DFT results

At the r2SCAN meta-GGA level, a (112) slab of Nb2RhPt (I4/mmm) (top layer Nb2RhPt, then Nb2RhPt) shows a surface formation energy of 2.40 J m⁻². At the r2SCAN meta-GGA level, the (111) surface of Pd4Cu3 (C2/m) shows a surface formation energy of 1.60 J m⁻². At the r2SCAN meta-GGA level, a (100) slab of Mn2RuAl3 (Pmma) shows a surface formation energy of 1.80 J m⁻². At the r2SCAN meta-GGA level, a (010) slab of Zn2InTi2TaO10 (Pbcm) shows a surface formation energy of 0.96 J m⁻². According to r2SCAN meta-GGA, a (001) slab of ZnPt4S5 (I-4m2) has a surface formation energy of 0.80 J m⁻². According to r2SCAN+SOC, a (010) slab of La6SbTe3S2 (C2/m) (6.5 Å thick film) (remark: doubtful: it includes the strain energy of another functional's geometry) has a surface formation energy of 0.86 J m⁻². According to r2SCAN+rVV10, a (11-1) slab of KNbSe2 (Cm) has a surface formation energy of 0.52 J m⁻². According to r2SCAN meta-GGA, the (121) surface of La8Ir5Cu (I-4) has a surface formation energy of 0.92 J m⁻². According to r2SCAN meta-GGA, a (001) slab of Ta3Mo (Immm) has a surface formation energy of 2.82 J m⁻². At the r2SCAN+D4 level, the (10-1) surface of As2TeSe6 (C2/m) shows a surface formation energy of 0.19 J m⁻². At the DFT (PBEsol) level, a (01-12) slab of delafossite CuAlO2 (R-3m) shows a surface formation energy of 1.03 J m⁻². According to HISS, a (001) slab of TiTa6W5 (Immm) (6.8 Å thick film) (remark: doubtful: it includes the strain energy of another functional's geometry) has a surface formation energy of 3.44 J m⁻².